- tin germanide Sn6Ge in P42/ncm: DFT (r2SCAN) net magnetic moment 0.00 μB/formula unit
- perovskite LuCrO3: DFT (PBEsol) (remark: not the ground state) net magnetic moment 3.0 μB per formula unit